We ran r²SCAN+U+rVV10 on CdI2-type VI2 (P-3m1) and found that its local magnetic moment on I is 0.00 μB.